Y₃Co₃Ni (space group Cmcm) was studied in r²SCAN, where its field gradient Vzz (Ni) equals -6.96 ×10²¹ V/m², its field gradient's asymmetry (Ni) equals 0.54, its quadrupole coupling size (Ni) equals 27.3 MHz and its highest NQR line (Ni) equals 14.3 MHz.
Within r²SCAN, Cs₄CaF₅ (space group I4/m) is found to have a field gradient Vzz (Cs) of -6.05 ×10²¹ V/m², a field gradient's asymmetry (Cs) of 0.44, a quadrupole coupling size (Cs) of 0.501 MHz, a highest NQR line (Cs) of 0.105 MHz, a field gradient Vzz (Ca) of 0.38 ×10²¹ V/m² and a field gradient's asymmetry (Ca) of 0.00.